Calculated properties

With SevenNet-l3i5 (machine-learned potential), we obtain for YAgS2 in Pmm2 a minimum optical phonon frequency ω$_{min}$ at the Γ point (imaginary modes negative) of 14.96 cm⁻¹.
With DFT (r2SCAN), we obtain for trigonal RhGe$_{4}$ in P3$_{1}$21 a L* value of 82, a CIELAB a* of -2, a yellowness (b*) of 0.00 and a chroma C* of 2.
With r2SCAN+rVV10, we obtain for rhombohedral Na$_{2}$TlRhCl$_{6}$ in R3 a mean net atomic charge of Na from Bader analysis of 0.88 e, a mean net atomic charge of Tl from Bader analysis of 0.75 e, a mean net atomic charge of Rh from Bader analysis of 1.04 e and a mean net atomic charge of Cl from Bader analysis of -0.59 e.
Calculations on monoclinic NiF$_{3}$ in P2/m with r2SCAN+U+rVV10 yield an intralayer hole effective mass of 5.1 m₀, a density of states effective mass of holes of 13 m₀, a N$_{V}$ (300 K) of 1.2e+21 per cm³, an energy separation to the next valence band of the same spin of 0.00 eV and a magnitude of the VBM offset between spin channels of 0.01 eV.
Calculations on a tungsten–vacancy defect pair (W$_{\mathrm{Hf}}$–V$_{\mathrm{Hf}}$) in baddeleyite-type HfO$_{2}$ with hybrid DFT (HSE06) (remark: the host may rearrange around W_Hf–v_Hf(+1); W_Hf–v_Hf can rearrange into a lower defect) yield a spin magnetic moment in the +1 charge state of 1 μ_B.
With hybrid DFT (HSE06), we obtain for BiMgS2Br in C2/m a computed min. direct gap of 3.13 eV, a computed energy gap including spin-orbit interaction of 2.52 eV and a computed SOC-corrected minimum direct gap of 2.58 eV.
With DFT (r2SCAN), we obtain for La2Ir4GaP3 in P-4m2 a density of states at the Fermi energy including spin-orbit interaction of 0.52 per eV per atom.
With PBEsol with spin–orbit coupling, we obtain for orthorhombic NiIr$_{2}$ in Immm a ħω_p,a of 6.4 eV, a Drude plasma frequency along b of 5.5 eV and a c-axis plasma frequency of 5.2 eV.
With HSE06+D3(BJ), we obtain for C16H20S2 in P-1 (at 2 GPa) a mean atomic volume of 8.1 Å³/atom.
With rev-vdW-DF2, we obtain for L12 FePd$_{3}$ a minimum optical phonon frequency ω$_{min}$ at the Γ point (imaginary modes negative) of 128.7 cm⁻¹.
With DFT (r2SCAN), we obtain for hexagonal Zr$_{6}$CoAl$_{2}$ in P$\bar{6}$2m a bulk modulus K of 109 GPa.
With DFT (r2SCAN), we obtain for monoclinic Pd$_{2}$Cu$_{2}$Au$_{3}$ in C2/m a N_4d(E$_{F}$) of Pd in states/(eV·Pd atom) of 0.29, a N_3d(E$_{F}$) of Cu in states/(eV·Cu atom) of 0.098 and a N_5d(E$_{F}$) of Au in states/(eV·Au atom) of 0.086.
With DFT (r2SCAN), we obtain for La2PtO4 in Cmce a ΔE$_{hull}$ of 36 meV per atom, an E$_{coh}$ per atom of 6.37 eV/atom, a crystal density of 8.35 g/cc and an energy of formation including the spin-orbit interaction of -2.811 eV/atom.
Calculations on tetragonal LuScCu$_{2}$O$_{2}$Se$_{2}$ in P4mm (-3% uniaxial deformation along [110]) with hybrid DFT (HSE06) yield a threshold energy for strong absorption (10 per micrometer) of 2.975 eV, a reflectance at 589 nm of 24.40 %, a refractive index at a wavelength of 589 nm of 2.953, an optical extinction coefficient at a wavelength of 589 nm of 0.000, a refractive index at a wavelength of 193 nm of 2.958 and an optical extinction coefficient at a wavelength of 193 nm of 1.424.
Calculations on the (010) triclinic CuHfRuNb$_{7}$O$_{21}$ surface in P1 with DFT (r2SCAN) yield an E$_{surf}$ of 1.09 J/m^2.
Calculations on YSc2Sn in Cmcm with DFT (r2SCAN) yield an antiferromagnetic ordering temperature of 84 K, a mean-field critical temperature of 179 K, a Curie–Weiss temperature of 42 K, a width of the magnon spectrum of 180 meV, a fastest spin-wave speed of 34 km s⁻¹ and a slowest spin-wave velocity v$_{sw}$ of 4.1 km s⁻¹.
With PET-OMat-S (machine-learned potential), we obtain for NbCo4Al in F-43m a minimum optical phonon frequency ω$_{min}$ at the Γ point (imaginary modes negative) of -35.39 cm⁻¹.
Calculations on C17H19IN2O in P-1 with r2SCAN+rVV10 yield a N 2p orbital occupancy per atom of 3.1, a nitrogen 2p band centre (filled states only, valence band top at zero) of -4.64 eV, an I 5p orbital occupancy per atom of 4.9 and an iodine 5p band centre (filled states only, valence band top at zero) of -2.28 eV.
Calculations on monoclinic Ca$_{2}$AgZn in P2$_{1}$/m with DFT (r2SCAN) yield a stiffness matrix element C$_{11}$ of 54.7 GPa, a stiffness matrix element C$_{12}$ of 29.5 GPa, a stiffness matrix element C$_{13}$ of 25.1 GPa, a stiffness matrix element C$_{22}$ of 59.2 GPa, a stiffness matrix element C$_{23}$ of 32.7 GPa and a stiffness matrix element C$_{33}$ of 44.6 GPa.
With BEEF-vdW, we obtain for Sb substituting for Ni (site 1 of 2) in Ni3GeS4 in I-42m (1 in 12) a density of states within about 0.4 eV of the Fermi energy of 0.719 states/eV per atom.
With r2SCAN+rVV10 with dielectric-dependent hybrid r2SCAN band edges, we obtain for P-4m2 AlInP2(100) [zincblende (110)] on P-4m2 Si3Ge(112) [diamond structure (110)], fit 2 (remark: not checked against measurements) a ΔE$_{v}$ (film relative to the substrate) of -0.96 eV and a ΔE$_{c}$ (film relative to the substrate) of 0.62 eV.
With hybrid DFT (HSE06), we obtain for interstitial N in amorphous Y2O3 (remark: this method missed its lab check; a learned potential made the glass) a spread (1σ) across sites of the vertical defect level above E$_{v}$ for charge -3 to -2 of 0.30 eV.
With r2SCAN with spin–orbit coupling, we obtain for Mn3SnO8 in R-3m a MAE/V of -0.26 MJ/m³ and an E$_{MCA}$ of -0.077 meV per magnetic atom.
With DFT (r2SCAN), we obtain for Sc3ZrC2NHF in R3m an E$_{form}$ of -1.59 eV/atom.
With r2SCAN+rVV10, we obtain for triclinic As$_{2}$OS$_{2}$ in P1 (temperature: 300 K) a median v$_{g}$ (heat carriers, highest-κ direction) of 1.5 km s⁻¹ and a median phonon lifetime (heat-carrying modes, κ$_{max}$ direction) of 7.7 ps.
Calculations on a cobalt-for-zinc substitution (Co$_{\mathrm{Zn}}$) in Zn$_{2}$SiO$_{4}$ phase II with r2SCAN with HSE06 band edges yield a luminescence band width at room temperature for capture of an electron by the defect with charge +1 of 0.66 eV.
Calculations on ZrTiTe6 in P-1 with DFT (r2SCAN) (remark: doubtful: it includes the strain energy of another functional's geometry) yield an E$_{form}$ of -0.68 eV/atom.
Calculations on the cubic SrZrO$_{3}$(100)/trigonal Pr$_{2}$O$_{2}$S(0001) interface with r2SCAN+rVV10 with HSE06 band edges (remark: 4f levels left out) yield a ΔE$_{v}$ (film relative to the substrate) of -0.54 eV and a ΔE$_{c}$ (film relative to the substrate) of 0.43 eV.
Calculations on tetragonal BiOF(001) deposited on cubic Lu$_{2}$O$_{3}$(100) with r2SCAN+rVV10 yield an interface separation energy of 1.01 J/m^2, a closest atomic contact across the interface of 2.14 angstrom and an interface dipole potential step ΔV of -0.30 eV.
Calculations on triclinic CuCr$_{2}$O$_{6}$ in P$\bar{1}$ with DFT (r2SCAN) yield a mean-field critical temperature of 348 K.
With DFT (r2SCAN), we obtain for monoclinic HgPbMn$_{2}$Te$_{4}$ in C2/m (same cell size and shape as HgPbZn$_{2}$Te$_{4}$) a magnetic moment per atom of 1.14 μB per atom.
Calculations on a fluorine-for-sulfur substitution (F$_{\mathrm{S}}$) in orthorhombic K$_{2}$AgSbS$_{4}$ in Pnn2 (4c site at fractional coordinates (0.04, 0.8, 0.32), growth optimized for forming this defect) with r2SCAN+rVV10 with HSE06 band edges yield an E$_{f}$(q = +1, E$_{F}$ = E$_{VBM}$) of 0.50 eV, an E$_{f}$(q = 0, E$_{F}$ = E$_{VBM}$) of 1.39 eV and an E$_{f}$(q = -1, E$_{F}$ = E$_{VBM}$) of 2.01 eV.